Calculated properties

Task: estimate the HSE06 + SOC result for holes in MgHg2CdTe4 (I-42m).
Answer: highest power factor over relaxation time (300 K) 5.9 ×10¹⁰ W/(m K² s), highest power factor over relaxation time (600 K) 16 ×10¹⁰ W/(m K² s) and highest power factor over relaxation time (900 K) 31 ×10¹⁰ W/(m K² s)

Q: What does HSE06 + SOC give for n-type carriers in orthorhombic Ti2Mg3O7 (Cmc21, orthorhombic)?
A: The highest power factor over relaxation time (300 K) is 15 ×10¹⁰ W/(m K² s), the highest power factor over relaxation time (600 K) is 34 ×10¹⁰ W/(m K² s) and the highest power factor over relaxation time (900 K) is 42 ×10¹⁰ W/(m K² s).

Q: What does r²SCAN + SOC give for electrons in cubic Y2O3 (Ia-3)?
A: The highest power factor over relaxation time (300 K) is 3.0 ×10¹⁰ W/(m K² s), the highest power factor over relaxation time (600 K) is 8.0 ×10¹⁰ W/(m K² s) and the highest power factor over relaxation time (900 K) is 13 ×10¹⁰ W/(m K² s).

Task: estimate the r²SCAN + SOC result for n-type carriers in trigonal Cd2YbSb2 (P-3m1, trigonal) (remark: The undoped crystal's own electrons and holes change the coefficient by 10 μV/K or more up to 10²⁰ per cm³ at 300 K, up to 10²⁰ at 600 K and up to 10²¹ at 900 K, and the second set's often at heavier doping and lower temperature too. Those values hang on the overlap, and on giving electrons and holes the same relaxation time. r2SCAN can close a real gap).
Answer: highest power factor over relaxation time (300 K) 11 ×10¹⁰ W/(m K² s), highest power factor over relaxation time (600 K) 38 ×10¹⁰ W/(m K² s) and highest power factor over relaxation time (900 K) 65 ×10¹⁰ W/(m K² s)

Task: estimate the HSE06 result for electrons in Sn2WO5 (P21/c).
Answer: highest power factor over relaxation time (300 K) 6.1 ×10¹⁰ W/(m K² s), highest power factor over relaxation time (600 K) 9.2 ×10¹⁰ W/(m K² s) and highest power factor over relaxation time (900 K) 11 ×10¹⁰ W/(m K² s)

Task: estimate the r²SCAN + SOC result for electrons in LiBa2B5O10 (P21/m).
Answer: highest power factor over relaxation time (300 K) 3.6 ×10¹⁰ W/(m K² s), highest power factor over relaxation time (600 K) 10 ×10¹⁰ W/(m K² s) and highest power factor over relaxation time (900 K) 18 ×10¹⁰ W/(m K² s)

Q: What does HSE06 + SOC give for electrons in GaAl3O6 (R-3)?
A: The highest power factor over relaxation time (300 K) is 2.6 ×10¹⁰ W/(m K² s), the highest power factor over relaxation time (600 K) is 7.0 ×10¹⁰ W/(m K² s) and the highest power factor over relaxation time (900 K) is 13 ×10¹⁰ W/(m K² s).

Q: What does r²SCAN + SOC give for electrons in SrCaLaBiO6 (Pc)?
A: The highest power factor over relaxation time (with a coefficient of at least 100 microvolt per K, 300 K) is 6.6 ×10¹⁰ W/(m K² s).